Fe4 Ni5 Pt1 (C2/m) | DFT (PBEsol) | unit-cell volume (Z = 2) 225.3 Å³ | volume per atom 11.27 Å³
Cu2 S2 Se1 Sn1 (Cmc2$_1$) | r²SCANh | unit-cell volume 504.7 Å³ | number of atoms in the cell 24
PbSi4C3Ge2 (R3m) | rev-vdW-DF2 | unit-cell volume (hexagonal axes) 459.6 Å³ | number of atoms in the cell 30
Ni2CuAl4 (R-3m) | DFT (PBEsol) | unit-cell volume (hexagonal axes) 278.7 Å³ | number of atoms in the cell 21